First-principles data

| Formula | Symmetry | Method | Result |
|---|---|---|---|
| PbSnTe2 | R-3m | PBEsol | unit-cell volume (hexagonal axes, Z = 3) 402.9 Å³ |
| Li3FeN2 | P21/m | r²SCAN | unit-cell volume (12 atoms) 111.2 Å³ |
| Fe4IrCoSi2 | P-4m2 | SevenNet-l3i5 (machine-learned potential) | cell volume 91.87 Å³; number of formula units Z 1; volume per atom 11.48 Å³ |
| Ga2Al3P5 | Cm | HSE06 | volume of the conventional unit cell 409.7 Å³; number of atoms in the cell 20; volume per atom 20.48 Å³ |
| HfZr2Se3S3 | P1 | r2SCAN+D3(BJ) | volume of the unit cell (Z = 1) 217.3 Å³ |
| Ti4AuC2As | P-6m2 | PBEsol | volume of the unit cell (Z = 1) 105.7 Å³; volume per atom 13.21 Å³ |
| AgIn2 | P4/mmm | LAK | unit-cell volume (3 atoms) 76.50 Å³ |
| half-Heusler MnPdSb | F-43m | r²SCAN | unit cell volume (Z = 4) 239.0 Å³ |
| KTaO3 | Pm-3m | r²SCAN | volume of the unit cell 63.80 Å³; number of atoms in the cell 5 |
| NiPdGe | P-62m | r²SCAN | cell volume 120.3 Å³; number of formula units Z 3 |
| NiPt3B | C2/m | r²SCAN | unit cell volume 259.2 Å³; number of formula units Z 4 |
| BiTeI | P3m1 | revPBE+D3(BJ) | unit cell volume (3 atoms) 108.1 Å³ |
| SrNiAuZn2 | Cmcm | MACE-MPA-0 (machine-learned potential) | unit cell volume (20 atoms) 401.9 Å³; volume per atom 20.10 Å³ |
| TiPtSe2Te2 | P-3m1 | rev-vdW-DF2 | unit cell volume 143.9 Å³; number of atoms in the cell 6 |
| Cd2Zn2SeTe3 | R3m | SevenNet-l3i5 (machine-learned potential) | volume of the conventional unit cell (hexagonal axes) 750.2 Å³; number of formula units Z 3; volume per atom 31.26 Å³ |
| AgCuZnSnTe4 | I-4 | r²SCAN | volume of the conventional unit cell 485.4 Å³; number of formula units Z 2 |
| Ca2PdSn3 | Cm | r2SCAN+SOC | cell volume 304.7 Å³; number of formula units Z 2 |
| Ge2CoZnS4 | P4/mmm | PBEsol | unit cell volume (Z = 1) 173.9 Å³; volume per atom 21.74 Å³ |
| LiYAuAl | F-43m | PET-OMat-S (machine-learned potential) | volume of the unit cell (Z = 4) 299.3 Å³ |
| Sn2O3 | C2/m | HSE06+D3(BJ) | unit-cell volume (Z = 4) 302.8 Å³ |
| Nb2CuSi2 | Immm | PET-OMAD-S (machine-learned potential) | conventional cell volume 143.6 Å³; number of atoms in the cell 10 |
| ordered Sn0.5Si0.5C | P-4m2 | PBEsol | volume of the unit cell 51.53 Å³; number of atoms in the cell 4 |
| LiCoBr2Cl | P-1 | r2SCAN+U | unit cell volume 220.8 Å³; number of formula units Z 2; volume per atom 22.08 Å³ |
| Ir2MnSb | I4/mmm | r²SCAN | volume of the conventional unit cell 124.1 Å³; number of formula units Z 2; volume per atom 15.51 Å³ |
| Sc3Mg12Zr | P4/mmm | r²SCAN | conventional cell volume (16 atoms) 361.3 Å³; volume per atom 22.58 Å³ |
| CoGa2O6 | Pnnm | r²SCAN | volume of the conventional unit cell 183.2 Å³; number of atoms in the cell 18; volume per atom 10.18 Å³ |
| NbVSe8 | P422 | r²SCAN | unit cell volume (Z = 1) 223.2 Å³ |
| RbK2H3 | Immm | PET-MAD-S 1.6 (machine-learned potential) | unit cell volume (Z = 2) 301.1 Å³ |
| MgLaLuO4 | Aem2 | PBEsol | volume of the unit cell (Z = 4) 354.9 Å³ |
| PbHfSe3 | Amm2 | r²SCAN | unit cell volume (Z = 2) 289.7 Å³; volume per atom 28.97 Å³ |
| SnHg4Se5 | I-4 | PBEsol | unit-cell volume 605.9 Å³; number of atoms in the cell 20; volume per atom 30.29 Å³ |
| Ta2VC | P6_3/mmc | r²SCAN | cell volume V (8 atoms) 112.9 Å³ |